Simulation summary

formula	space group	method	result
monoclinic Ba2AmTaO6	C2/m	DFT-r2SCAN	hole effective mass at 4° from the c axis 2.7 mₑ; b-axis hole effective mass 3.0 mₑ; hole effective mass at 4° from the a* axis 10 mₑ
hexagonal GaVO3	P6_3/mmc	r²SCAN+U	calculated energy band gap 1.3 eV
hexagonal Tb3CuSiS7	P6_3	DFT-r2SCAN	avg. Bader charge (Tb) 1.97 e; avg. Bader charge (Cu) 0.38 e; avg. Bader charge (Si) 2.72 e; avg. Bader charge (S) -1.29 e
orthorhombic Mg14ZrGa	Amm2	DFT-r2SCAN	Fermi-level DOS projected onto Zr 4d orbitals (per eV per Zr atom) 1.66; Fermi-level DOS projected onto Ga 4s orbitals (per eV per Ga atom) 0.072; Fermi-level DOS projected onto Ga 4p orbitals (per eV per Ga atom) 0.31